With SevenNet-l3i5 (machine-learned potential), we obtain for rock-salt OZn [No. 225] a unit-cell volume of 81.63 Å³, a number of formula units Z of 4 and a volume per atom of 10.20 Å³.
With r2SCAN+U, we obtain for CoMnFeF6 [Cm] a unit-cell volume (18 atoms) of 225.5 Å³.
Calculations on monoclinic AlAsBiIn [No. 6] with DFT-PBE yield a unit-cell volume of 248.9 Å³, a number of formula units Z of 2 and a volume per atom of 31.12 Å³.
Calculations on tetragonal AuCaSiZn2 [No. 107] with DFT (r2SCAN) yield a unit-cell volume of 186.5 Å³ and a number of formula units Z of 2.
Calculations on tetragonal NbPt6Zn [No. 123] with DFT-PBEsol yield a unit-cell volume (8 atoms) of 119.4 Å³ and a volume per atom of 14.92 Å³.
Calculations on CaAlO(BO3) [Ccc2] with DFT (r2SCAN) yield a unit-cell volume (56 atoms) of 723.5 Å³.
With DFT-PBEsol, we obtain for tetragonal Cr2LaSi2 [No. 139] (remark: not the ground state) a unit-cell volume (Z = 2) of 173.9 Å³.
Calculations on trigonal CuTe [No. 164] with r2SCAN+rVV10 yield a unit-cell volume (4 atoms) of 93.84 Å³.
With PET-MAD-S 1.6 (machine-learned potential), we obtain for orthorhombic C2N3Ti5 [No. 71] a unit-cell volume (20 atoms) of 196.5 Å³ and a volume per atom of 9.824 Å³.
With DFT (r2SCAN), we obtain for orthorhombic Cu2PbS2Te [No. 36] a unit-cell volume (Z = 4) of 569.3 Å³ and a volume per atom of 23.72 Å³.
Calculations on CaAl2Si2-type As2BaMg2 with DFT (r2SCAN) yield a unit-cell volume of 135.2 Å³ and a number of formula units Z of 1.
With r2SCAN+rVV10, we obtain for triclinic Fr2Hg3S8Sn2 [No. 2] a unit-cell volume (15 atoms) of 443.0 Å³ and a volume per atom of 29.53 Å³.